DFT results

r²SCAN+SOC gives negative charge carriers (e⁻) in tetragonal AgAuGa2Te4 (I-4) (remark: The undoped crystal's own electrons and holes change the coefficient by 10 μV/K or more up to 10¹⁸ per cm³ at 600 K and up to 10¹⁸ at 900 K, and the second set's often at heavier doping and lower temperature too. Those values hang on the gap, and on giving electrons and holes the same relaxation time. r2SCAN usually makes a gap too narrow. HSE06 gives these bands a gap of 0.58 eV) a highest power factor over relaxation time (300 K) of 0.60 ×10¹⁰ W/(m K² s), a highest power factor over relaxation time (600 K) of 3.8 ×10¹⁰ W/(m K² s) and a highest power factor over relaxation time (900 K) of 12 ×10¹⁰ W/(m K² s).
HSE06+SOC gives hole carriers in monoclinic La2O2(CO3) (C2/c) a highest power factor over relaxation time (300 K) of 13 ×10¹⁰ W/(m K² s), a highest power factor over relaxation time (600 K) of 24 ×10¹⁰ W/(m K² s) and a highest power factor over relaxation time (900 K) of 27 ×10¹⁰ W/(m K² s).
r²SCAN+SOC predicts that holes in ThSe3 (P21/m) (remark: The undoped crystal's own electrons and holes change the coefficient by 10 μV/K or more up to 10¹⁸ per cm³ at 900 K, and the second set's often at heavier doping and lower temperature too. Those values hang on the gap, and on giving electrons and holes the same relaxation time. r2SCAN usually makes a gap too narrow. HSE06 gives these bands a gap of 2.04 eV) has a highest power factor over relaxation time (300 K) of 11 ×10¹⁰ W/(m K² s), a highest power factor over relaxation time (600 K) of 19 ×10¹⁰ W/(m K² s) and a highest power factor over relaxation time (900 K) of 24 ×10¹⁰ W/(m K² s).
HSE06+SOC gives hole carriers in orthorhombic Ca3GaAs3 (Pnma) a highest power factor over relaxation time (with a coefficient of at least 100 microvolt per K, 300 K) of 2.9 ×10¹⁰ W/(m K² s).
HSE06 gives hole carriers in NaCl-type ErAs a highest power factor over relaxation time (300 K) of 1.8 ×10¹⁰ W/(m K² s), a highest power factor over relaxation time (600 K) of 5.5 ×10¹⁰ W/(m K² s) and a highest power factor over relaxation time (900 K) of 9.8 ×10¹⁰ W/(m K² s).
r²SCAN+SOC gives electrons in Ag2HgSnTe3S (Cm) (remark: The undoped crystal's own electrons and holes change the coefficient by 10 μV/K or more up to 10¹⁸ per cm³ at 300 K, up to 10¹⁹ at 600 K and up to 10¹⁹ at 900 K, and the second set's often at heavier doping and lower temperature too. Those values hang on the gap, and on giving electrons and holes the same relaxation time. r2SCAN usually makes a gap too narrow. HSE06 gives these bands a gap of 0.43 eV) a highest power factor over relaxation time (with a coefficient of at least 100 microvolt per K, 300 K) of 2.7 ×10¹⁰ W/(m K² s) and a highest power factor over relaxation time (with a coefficient of at least 100 microvolt per K, 600 K) of 13 ×10¹⁰ W/(m K² s).
r²SCAN+SOC predicts that hole carriers in rhombohedral NaYS2 (R-3m) has a highest power factor over relaxation time (with a coefficient of at least 100 microvolt per K, 300 K) of 16 ×10¹⁰ W/(m K² s).
HSE06+SOC gives holes in CsNbF6 (R-3) (remark: The holes are so heavy that they may hop rather than move in bands, which the calculation assumes) a highest power factor over relaxation time (300 K) of 7.9 ×10¹⁰ W/(m K² s), a highest power factor over relaxation time (600 K) of 7.2 ×10¹⁰ W/(m K² s) and a highest power factor over relaxation time (900 K) of 6.7 ×10¹⁰ W/(m K² s).
HSE06+SOC gives holes in cubic BaZrO3 (Pm-3m) a highest power factor over relaxation time (300 K) of 35 ×10¹⁰ W/(m K² s), a highest power factor over relaxation time (600 K) of 68 ×10¹⁰ W/(m K² s) and a highest power factor over relaxation time (900 K) of 92 ×10¹⁰ W/(m K² s).
r²SCAN+SOC gives hole carriers in monoclinic CuInTeS (Cc) (remark: The undoped crystal's own electrons and holes change the coefficient by 10 μV/K or more up to 10¹⁸ per cm³ at 600 K and up to 10¹⁹ at 900 K, and the second set's often at heavier doping and lower temperature too. Those values, of which some even have their sign reversed, hang on the gap, and on giving electrons and holes the same relaxation time. r2SCAN usually makes a gap too narrow. HSE06 gives these bands a gap of 1.00 eV) a highest power factor over relaxation time (with a coefficient of at least 100 microvolt per K, 300 K) of 9.4 ×10¹⁰ W/(m K² s).
HSE06+SOC gives hole carriers in monoclinic CuGe2P3 (Cc) a highest power factor over relaxation time (300 K) of 7.9 ×10¹⁰ W/(m K² s), a highest power factor over relaxation time (600 K) of 25 ×10¹⁰ W/(m K² s) and a highest power factor over relaxation time (900 K) of 46 ×10¹⁰ W/(m K² s).
r²SCAN+SOC gives electrons in Tb3WB7 (Cmcm) (remark: The undoped crystal's own electrons and holes change the coefficient by 10 μV/K or more up to 10²¹ per cm³ at 300 K, up to 10²¹ at 600 K and up to 10²¹ at 900 K, and the second set's often at heavier doping and lower temperature too. Those values hang on the overlap, and on giving electrons and holes the same relaxation time. r2SCAN can close a real gap. In the DFT code and without spin-orbit coupling, HSE06 gives these bands no gap) a highest power factor over relaxation time (300 K) of 5.8 ×10¹⁰ W/(m K² s), a highest power factor over relaxation time (600 K) of 8.8 ×10¹⁰ W/(m K² s) and a highest power factor over relaxation time (900 K) of 5.4 ×10¹⁰ W/(m K² s).
r²SCAN+SOC gives negative charge carriers (e⁻) in monoclinic ordered AuSe0.5S0.5 (Cm) (remark: The undoped crystal's own electrons and holes change the coefficient by 10 μV/K or more up to 10¹⁸ per cm³ at 300 K, up to 10¹⁹ at 600 K and up to 10²⁰ at 900 K, and the second set's often at heavier doping and lower temperature too. Those values hang on the gap, and on giving electrons and holes the same relaxation time. r2SCAN usually makes a gap too narrow. HSE06 gives these bands a gap of 0.55 eV) a highest power factor over relaxation time (300 K) of 9.2 ×10¹⁰ W/(m K² s), a highest power factor over relaxation time (600 K) of 24 ×10¹⁰ W/(m K² s) and a highest power factor over relaxation time (900 K) of 40 ×10¹⁰ W/(m K² s).
r²SCAN+SOC predicts that negative charge carriers (e⁻) in monoclinic Ti2TeSe6 (C2/m) (remark: The undoped crystal's own electrons and holes change the coefficient by 10 μV/K or more up to 10¹⁹ per cm³ at 300 K, up to 10²⁰ at 600 K and up to 10²¹ at 900 K, and the second set's often at heavier doping and lower temperature too. Those values, of which some even have their sign reversed, hang on the gap, and on giving electrons and holes the same relaxation time. r2SCAN usually makes a gap too narrow. HSE06 gives these bands a gap of 0.38 eV) has a highest power factor over relaxation time (300 K) of 19 ×10¹⁰ W/(m K² s), a highest power factor over relaxation time (600 K) of 37 ×10¹⁰ W/(m K² s) and a highest power factor over relaxation time (900 K) of 42 ×10¹⁰ W/(m K² s).
HSE06+SOC predicts that hole carriers in monoclinic Ag4HgGe2S7 (Cc) has a highest power factor over relaxation time (300 K) of 7.0 ×10¹⁰ W/(m K² s), a highest power factor over relaxation time (600 K) of 9.7 ×10¹⁰ W/(m K² s) and a highest power factor over relaxation time (900 K) of 10 ×10¹⁰ W/(m K² s).
r²SCAN+SOC gives hole carriers in langasite-type Sr3Al3NbSi2O14 a highest power factor over relaxation time (300 K) of 15 ×10¹⁰ W/(m K² s), a highest power factor over relaxation time (600 K) of 14 ×10¹⁰ W/(m K² s) and a highest power factor over relaxation time (900 K) of 14 ×10¹⁰ W/(m K² s).